{"formula": "ZnPd₂MgSr₂", "sg": "Ibam, no. 72", "xc": "DFT-r2SCAN", "density of states at the Fermi level [per eV per atom]": 0.33}
{"formula": "Ba4Ir2O9", "sg": "P-3m1", "xc": "DFT-r2SCAN", "density of states at the Fermi level [per eV per atom]": 0.17}
{"formula": "La₆Sb₂TeS₃", "sg": "C2/m, no. 12", "xc": "r²SCAN+rVV10", "density of states at the Fermi level [per eV per atom]": 0.42}
{"formula": "IrRh₆Ni", "sg": "P4/mmm, no. 123", "xc": "DFT-r2SCAN", "density of states at the Fermi level [per eV per atom]": 1.07}
{"formula": "TbZnSn", "sg": "P63/mmc", "xc": "DFT-r2SCAN", "density of states at the Fermi level [per eV per atom]": 0.15}
{"formula": "La₂SbS₅", "sg": "Pbam, no. 55", "xc": "DFT-r2SCAN", "density of states at the Fermi level [per eV per atom]": 0.19}
{"formula": "Ba₂SiP₃", "sg": "Cmce, no. 64", "xc": "r²SCAN+rVV10", "density of states at the Fermi level [per eV per atom]": 0.38}
{"formula": "Ba2Rh4Sb3As", "sg": "P-4m2", "xc": "DFT-r2SCAN", "density of states at the Fermi level [per eV per atom]": 0.53}
{"formula": "Pt₃ScSi₂", "sg": "C2/m, no. 12", "xc": "DFT-r2SCAN", "density of states at the Fermi level [per eV per atom]": 0.41}
{"formula": "GaMgSi", "sg": "Pnma, no. 62", "xc": "DFT-r2SCAN", "density of states at the Fermi level [per eV per atom]": 0.26}
{"formula": "Al₃AuY", "sg": "I4mm, no. 107", "xc": "DFT-r2SCAN", "density of states at the Fermi level [per eV per atom]": 0.24}
{"formula": "Zn₈TiHf₃", "sg": "P3m1, no. 156", "xc": "DFT-r2SCAN", "density of states at the Fermi level [per eV per atom]": 0.34}
{"formula": "NbTi₃N", "sg": "C2/m, no. 12", "xc": "DFT-r2SCAN", "density of states at the Fermi level [per eV per atom]": 0.96}
{"formula": "Sc₆SiSe₅", "sg": "C2/m, no. 12", "xc": "DFT-r2SCAN", "density of states at the Fermi level [per eV per atom]": 0.50}
{"formula": "WMnRuGa", "sg": "F-43m", "xc": "DFT-r2SCAN", "density of states at the Fermi level [per eV per atom]": 0.13}
{"formula": "NbV3W", "sg": "C2/m", "xc": "DFT-r2SCAN", "density of states at the Fermi level [per eV per atom]": 1.20}
{"formula": "Rh₄La₂Sb₃As", "sg": "P4̄m2, no. 115", "xc": "DFT-r2SCAN", "density of states at the Fermi level [per eV per atom]": 0.53}
{"formula": "V13Pd3", "sg": "Amm2", "xc": "DFT-r2SCAN", "density of states at the Fermi level [per eV per atom]": 0.82}
{"formula": "Y2TiAlN", "sg": "P4/mmm", "xc": "DFT-r2SCAN", "density of states at the Fermi level [per eV per atom]": 0.36}
{"formula": "Cr₂Lu₂C₃", "sg": "C2/m, no. 12", "xc": "DFT-r2SCAN", "density of states at the Fermi level [per eV per atom]": 0.35}
{"formula": "IrVHf", "sg": "Imma, no. 74", "xc": "DFT-r2SCAN", "density of states at the Fermi level [per eV per atom]": 0.58}
{"formula": "Hf2Al3Si2", "sg": "C2/m", "xc": "DFT-r2SCAN", "density of states at the Fermi level [per eV per atom]": 0.40}
{"formula": "Y3Ag2In9", "sg": "Immm", "xc": "DFT-r2SCAN", "density of states at the Fermi level [per eV per atom]": 0.40}
{"formula": "Ru₂ZrSi₂", "sg": "I4/mmm, no. 139", "xc": "DFT-r2SCAN", "density of states at the Fermi level [per eV per atom]": 0.32}